Calculated properties

The (1-10) surface of C2H5KN3O3PS2 [P-1] (ending in S over half a plane of H and HN, from the bulk band edges) was studied in r2SCAN+rVV10, where its surface ionization potential (IP) equals 6.2 eV. Within r2SCAN meta-GGA, tetragonal NbIn3Te2 [I4/mmm] (in the unit cell of In3SbTe2) is found to have a lowest Γ-point phonon frequency excluding acoustic modes (imaginary reported as negative) of -78.44 cm^-1. CuAu3 (110) on top of Ba3P4 (010) was studied in r2SCAN+rVV10, where its minimum distance across the interface d_min equals 2.19 angstrom and its interfacial dipole equals 1.96 eV. Within r2SCAN+rVV10, triclinic CuC12N4H8Br2 [P-1] is found to have a formation energy relative to the convex hull of 305 meV atom⁻¹, an energy of cohesion of 5.06 eV atom⁻¹ and a theoretical density of 2.29 g/cm3.